DFT results

With DFT (r2SCAN), we obtain for cubic Hf₄Co₇Ge₆ in No. 229 a volume of the unit cell of 470.8 Å³ and a number of formula units Z of 2.

Calculations on rhombohedral Sc₂YAlO₆ in No. 146 with DFT-PBE yield a unit cell volume (hexagonal axes, 30 atoms) of 353.1 Å³.

With r2SCAN+rVV10, we obtain for tetragonal ordered Rb₀.₅Na₀.₅TlTe₂ in No. 97 a unit cell volume (16 atoms) of 543.0 Å³.

With PET-OMat-S (machine-learned potential), we obtain for Cu2Ag in I4/mmm a unit-cell volume of 82.99 Å³ and a number of formula units Z of 2.